| crystal | space group | functional | result |
|---|---|---|---|
| BeGeN$_{2}$ | Pna2$_{1}$ | a photodiode's simulation (drift-diffusion, with HSE06's gap and carriers and r2SCAN's spectrum) | bandwidth-efficiency product 0.00 GHz |
| BiSbS3 | Pnma | a photodiode's simulation (drift-diffusion, with HSE06's gap and carriers and r2SCAN's spectrum) | bandwidth-efficiency product 0.00 GHz; quantum efficiency at 980 nm 0.00 % |